Calculated properties

Crystal & Symmetry & Method & Isochoric heat capacity (50 K) [J/(mol K)] & Isochoric heat capacity (100 K) [J/(mol K)] & Isochoric heat capacity (200 K) [J/(mol K)] & Isochoric heat capacity (298 K) [J/(mol K)] & Isochoric heat capacity (600 K) [J/(mol K)] & Isochoric heat capacity (1000 K) [J/(mol K)] & expt. \\
\hline
SrAlGeF & P4/nmm & r2SCAN meta-GGA & 22.8 & 55.2 & 83.2 & 91.6 & 97.6 & 98.8 & - \\
calcium zinc oxide Ca₄ZnO₅ & I4 & r2SCAN meta-GGA & 27 & 89 & 175 & 210 & 238 & 245 & - \\
Cs2VF6 & Immm & r2SCAN+U & 78.3 & 123.3 & 172.8 & 194.4 & 216.0 & 221.4 & - \\
NaBC₆H₃F₅ & P2₁ & r2SCAN+rVV10 & 45 & 91 & 158 & 206 & 296 & 347 & - \\
calcite calcium carbonate (CaCO3) & - & r2SCAN meta-GGA & 15.5 & 39.5 & 65.0 & 79.5 & 103.5 & 115.0 & heat capacity 81.9 J/(mol K) (calcite, 298.15 K) \\
MoSi2-type Ti₂Zn & - & r2SCAN meta-GGA & 16.5 & 42.9 & 63.6 & 69.6 & 73.5 & 74.4 & - \\
barium rhodium phosphide BaRh₂P₂ & I4/mmm & r2SCAN meta-GGA & 35.0 & 70.0 & 103.5 & 114.0 & 122.0 & 123.5 & - \\
CaGe(BO₃)₂ & R3̄ & r2SCAN meta-GGA & 12 & 49 & 112 & 152 & 209 & 232 & - \\
Ta₄BTe₈ & Pbam & r2SCAN+rVV10 & 125 & 228 & 283 & 302 & 317 & 321 & - \\
Sr₄N₂Se & Cmcm & r2SCAN meta-GGA & 57.4 & 111.3 & 150.5 & 162.4 & 171.5 & 173.6 & - \\
Ni₅(SeO₃)₄Br₂ & P1̄ & r2SCAN+U & 94 & 223 & 370 & 446 & 531 & 557 & - \\
Mg2NiO3 & P-3m1 & r2SCAN+U & 4.8 & 30.0 & 85.2 & 113.4 & 139.2 & 145.8 & - \\
Sr2Nb2O7 & C2/m & r2SCAN meta-GGA & 48 & 109 & 179 & 214 & 254 & 266 & Sr2Nb2O7 (Cmc21): heat capacity 216.6 J/(mol K) (298.15 K) \\
chromium tin vanadium oxide CrSnVO₆ & P4₂nm & r2SCAN+U & 14.4 & 53.1 & 124.2 & 164.7 & 206.1 & 217.8 & - \\
silver sulfide (Ag2S) & P2₁2₁2 & r2SCAN+rVV10 & 35.4 & 54.3 & 67.5 & 71.4 & 73.8 & 74.4 & Ag2S (P21/c): heat capacity 75.5 J/(mol K) (298.15 K) \\
cesium antimony bromide (Cs3Sb2Br9) & P3̄m1 & r2SCAN+rVV10 & 237 & 307 & 336 & 343 & 347 & 349 & - \\
strontium lanthanum chromium oxide SrLaCrO₄ & I4mm & r2SCAN+U & 24.5 & 65.8 & 117.6 & 142.1 & 164.5 & 170.8 & - \\
Sr7CaPt2O12 & R32 & r2SCAN meta-GGA & 86 & 220 & 383 & 458 & 521 & 539 & - \\
thallium cobalt uranium sulfide TlCoUS₃ & Cmcm & r2SCAN meta-GGA & 55.2 & 95.4 & 130.2 & 139.8 & 147.0 & 148.8 & - \\
palladium tin oxide Pd₂SnO₆ & C2/m & r2SCAN+rVV10 & 19.8 & 49.5 & 116.1 & 160.2 & 205.2 & 216.9 & - \\
double perovskite Sr₂YMoO₆ & - & r2SCAN+U & 40 & 99 & 171 & 204 & 236 & 244 & - \\
tetragonal bismuth oxychloride (BiOCl) & P4/nmm & r2SCAN+rVV10 & 21.3 & 41.4 & 59.7 & 66.6 & 72.6 & 74.1 & heat capacity 74.04 J/(mol K) (298 K) \\
Ag₆GeF₁₂ & R3̄ & r2SCAN meta-GGA & 160 & 274 & 384 & 426 & 460 & 469 & - \\
Zn₂NI & Pnma & r2SCAN meta-GGA & 40.4 & 60.4 & 76.0 & 85.2 & 95.2 & 98.0 & - \\